{"formula": "SiSeS", "sg": "P21/c", "xc": "B3LYP", "electronic permittivity": 2.64, "lowest optical vibration at Γ [cm⁻¹]": 45, "highest vibration at Γ, with the longitudinal shift [cm⁻¹]": 587}
{"formula": "Zn(0001) bonded to Mg-terminated KMgF₃(001) (cubic perovskite structure)", "xc": "r2SCAN+rVV10", "spacing [Å]": 2.94}
{"formula": "GeNi₆V", "sg": "P4/mmm, #123", "xc": "DFT-r2SCAN", "states at the Fermi level per eV per atom of its element (V 3d)": 1.50, "states at the Fermi level per eV per atom of its element (Ni 3d)": 0.50, "states at the Fermi level per eV per atom of its element (Ge 4s)": 0.009, "states at the Fermi level per eV per atom of its element (Ge 4p)": 0.48}
{"formula": "a-Ge₂₁Sb₆Se₇₃", "xc": "r2SCAN+rVV10", "remark": "a learned potential made the glass", "harmonic heat capacity (100 K) [J/(g K)]": 0.214, "harmonic heat capacity (150 K) [J/(g K)]": 0.256, "harmonic heat capacity (200 K) [J/(g K)]": 0.277, "harmonic heat capacity (250 K) [J/(g K)]": 0.288, "harmonic heat capacity (300 K) [J/(g K)]": 0.294, "harmonic heat capacity (400 K) [J/(g K)]": 0.301}